- tetragonal ordered In<sub>0.5</sub>Al<sub>0.5</sub>Bi(102) slab (space group I-42d, tetragonal): r²SCAN (remark: on (102), N next to Al, H to Bi) E<sub>a</sub>(NH<sub>3</sub>* dissociation, r2SCAN) 1.60 eV, r2SCAN NH<sub>3</sub>(g) dissociative chemisorption barrier 0.32 eV, r2SCAN dissociative adsorption energy of NH<sub>3</sub> (adjacent fragments) -0.28 eV, transition-state energy E<sub>TS</sub> for dissociative adsorption of NH<sub>3</sub> (r²SCAN) 0.317 eV
- tetragonal cadmium arsenide CdAs<sub>2</sub> (space group I4<sub>1</sub>22, tetragonal): r²SCAN atomic volume 25 Å^3/atom
- MgZnV2O6 (space group Cm): r2SCAN+U magnitude of e²qQ/h at the Zn site 28.1 MHz, highest nuclear quadrupole resonance frequency of zinc 8.03 MHz
- tetragonal zirconium vanadium boride ZrV<sub>2</sub>B<sub>2</sub> (space group I4/mmm, tetragonal): SevenNet-0 (machine-learned potential) c<sub>44</sub> 71.59 GPa, ν<sub>VRH</sub> 0.389
- tetragonal chromium manganese silicide CrMn<sub>2</sub>Si(110) slab (space group P4/mmm, tetragonal), 7.9 Å thick layer: GGA-PBEsol (remark: doubtful) work function Φ 4.9 eV
- BaLa2CuS5 (space group I4/mcm): r²SCAN density 4.94 g/cm³
- monoclinic potassium strontium cadmium selenide K<sub>2</sub>SrCd<sub>2</sub>Se<sub>4</sub> (space group C2/m, monoclinic): r2SCAN+rVV10 m<sub>e</sub>*[010] 0.22 mₑ, electron effective mass at 17° from the a axis 0.26 mₑ, effective mass of electrons at an angle of 17° to the normal of the ab plane 0.29 mₑ
- hexagonal titanium aluminum carbide TiAl<sub>3</sub>C<sub>3</sub> (space group P6<sub>3</sub>/mmc, hexagonal): r2SCAN, harmonic lowest Γ-point optical phonon frequency (r2SCAN, negative if imaginary) 122 cm^-1, highest Γ-point phonon frequency without LO-TO splitting (r2SCAN) 847 cm^-1, lowest wavenumber of the cell-doubling phonons calculated with r2SCAN (negative if imaginary) -74 cm^-1, largest imaginary phonon frequency (r2SCAN, given as negative, 0 if none) -74 cm^-1, maximum phonon wavenumber at the r2SCAN level 877 cm^-1
- rhombohedral iron cobalt gallium silicide Fe<sub>2</sub>Co<sub>4</sub>GaSi (space group R-3m, rhombohedral): r²SCAN Bader partial charge averaged over Fe sites 0.41 e, Bader partial charge averaged over Co sites -0.29 e, Bader partial charge averaged over Ga sites 0.21 e, Bader partial charge averaged over Si sites 0.13 e
- monoclinic cesium lead copper fluoride CsPbCuF<sub>6</sub> (space group C2/m, monoclinic): r2SCAN+U calculated band-gap energy 2.5 eV
- orthorhombic C<sub>8</sub>H<sub>20</sub>N<sub>2</sub>O<sub>2</sub>Sn (space group Aea2, orthorhombic): r2SCAN+rVV10 principal component of the electric field gradient at the oxygen site 15.8 ×10²¹ V/m², η<sub>Q</sub>(O) 0.47, magnitude of e²qQ/h at the O site 9.81 MHz, highest nuclear quadrupole resonance frequency of oxygen 2.83 MHz
- tetragonal lanthanum cobalt phosphide LaCoP<sub>2</sub> (space group P4/nmm, tetragonal): r²SCAN principal component of the electric field gradient at the lanthanum site -10.4 ×10²¹ V/m², η<sub>Q</sub>(La) 0.00, magnitude of e²qQ/h at the La site 51.8 MHz, highest nuclear quadrupole resonance frequency of lanthanum 11.1 MHz, principal component of the electric field gradient at the cobalt site -1.47 ×10²¹ V/m², η<sub>Q</sub>(Co) 0.01